HgCoSe2 (I-42d)
functional: r²SCAN
unit-cell volume (16 atoms): 397.1 Å³
volume per atom: 24.82 Å³

KCl9 (Cmmm)
functional: r²SCAN
unit-cell volume (20 atoms): 742.0 Å³

Ge3MoSi3W2 (No. 5)
functional: r2SCAN+D3(BJ)-ATM
unit-cell volume: 252.7 Å³
number of atoms in the cell: 18
volume per atom: 14.04 Å³

B2Ir2LuN (No. 139)
functional: HISS
unit-cell volume (Z = 2): 142.6 Å³

nevskite (bismuth monoselenide) (No. 164)
functional: r2SCAN+rVV10
unit-cell volume: 360.6 Å³
number of formula units Z: 6
volume per atom: 30.05 Å³

Ga3N2 (No. 119)
functional: r²SCAN
unit-cell volume: 128.9 Å³
number of formula units Z: 2

CoFe3NiPt3 (No. 10)
functional: MACE-MPA-0 (machine-learned potential)
unit-cell volume: 107.2 Å³
number of atoms in the cell: 8
volume per atom: 13.40 Å³

HNZr (No. 216)
functional: r²SCAN
unit-cell volume: 125.6 Å³
number of formula units Z: 4

CuGaLaNiSn (No. 129)
functional: r²SCAN
unit-cell volume (Z = 2): 193.9 Å³

L21 AlCu2Hf
functional: r²SCAN
unit-cell volume: 233.0 Å³
number of atoms in the cell: 16
volume per atom: 14.56 Å³

EuGaMg (No. 62)
functional: GGA-PBE
unit-cell volume: 306.1 Å³
number of atoms in the cell: 12
volume per atom: 25.51 Å³

Ge2MgO5 (No. 63)
functional: MACE-MPA-0 (machine-learned potential)
unit-cell volume (Z = 4): 353.9 Å³